Lu2Co12P7 (P-6)
functional: DFT-r2SCAN
total magnetic moment: 6.34 μB per formula unit